DFT results

TaNiGe (tantalum nickel germanide) (#62) was studied in DFT (r2SCAN), where its shear modulus equals 84 GPa and its elastic modulus equals 223 GPa.
Bi1 Co1 Ge1 O5 (#55) was studied in r²SCAN+U, where its calculated density equals 7.81 g/cm3 and its energy above the lowest-energy combination of other phases equals 35 meV per atom.
As1 Ge1 P1 Zn1 (#24) was studied in DFT (r2SCAN), where its frequency of the most intense Raman mode equals 243 cm⁻¹, its percentage contribution of the strongest mode to the total integrated Raman intensity equals 21, its absolute Raman efficiency of the dominant peak equals 2900 ×10⁻⁹ per cm per sr, its Raman efficiency (total) equals 14000 ×10⁻⁹ per cm per sr and its average electronic dielectric constant equals 11.80.
Within DFT (r2SCAN), DyPdSb (dysprosium palladium antimonide) (#186) is found to have a lightness in the CIE L*a*b* color space of 74, a CIELAB a* of -2, a CIE b* of -2 and a chroma in the CIE L*a*b* colour space of 3.